Q: What does r2SCAN meta-GGA give for TmTaSi (#129)?
A: The cell volume V is 119.9 Å³ and the number of atoms in the cell is 6.

Task: estimate the DFT-LDA result for AgSnGaF₆ (#149).
Answer: volume of the unit cell (Z = 1) 130.0 Å³

Task: estimate the DFT (PBEsol) result for CaYZn₂Ga₄ (#38).
Answer: unit cell volume 296.2 Å³ and number of formula units Z 2

Task: estimate the HSE06 hybrid DFT result for Na₂Cu₄S₃ (#12).
Answer: volume of the unit cell 604.1 Å³ and number of formula units Z 4

Task: estimate the DFT (PBEsol) result for TaNbW₆ (#44).
Answer: unit cell volume 257.1 Å³ and number of formula units Z 2

Q: What does r²SCAN+U give for Sm₂NiMnO₆ (#14)?
A: The volume of the unit cell (Z = 2) is 224.4 Å³ and the volume per atom is 11.22 Å³.

Task: estimate the DFT (PBEsol) result for rhombohedral TiF3 (R-3c).
Answer: unit cell volume (hexagonal axes) 355.7 Å³ and number of atoms in the cell 24

Q: What does r2SCAN meta-GGA give for scheelite-type LiBiF₄?
A: The unit cell volume (24 atoms) is 311.5 Å³ and the volume per atom is 12.98 Å³.

Task: estimate the MACE-MPA-0 (machine-learned potential) result for MgHfSn2 (R-3m).
Answer: volume of the conventional unit cell (hexagonal axes) 278.5 Å³, number of atoms in the cell 12 and volume per atom 23.21 Å³

Q: What does DFT (PBEsol) give for K4NiPdSe4 (C2/m)?
A: The cell volume V is 513.9 Å³ and the number of atoms in the cell is 20.

Task: estimate the GFN1-xTB (tight binding) result for 2H-germanium.
Answer: unit-cell volume (4 atoms) 97.38 Å³

Task: estimate the r2SCAN meta-GGA result for Ti₃Cu₂O (#213).
Answer: cell volume 301.4 Å³, number of atoms in the cell 24 and volume per atom 12.56 Å³

Task: estimate the rVV10 result for SnGe₃PbC₅ (#160).
Answer: conventional cell volume (hexagonal axes, Z = 3) 441.8 Å³ and volume per atom 14.73 Å³

Task: estimate the HSE06 hybrid DFT result for Zr2TiCu2In3 (Amm2).
Answer: unit-cell volume (Z = 2) 303.0 Å³ and volume per atom 18.94 Å³

Q: What does vdW-DF-cx give for monoclinic TaNi₃?
A: The cell volume is 191.2 Å³ and the number of formula units Z is 4.

Q: What does DFT (PBE) give for BTO (#194)?
A: The unit cell volume (10 atoms) is 151.6 Å³.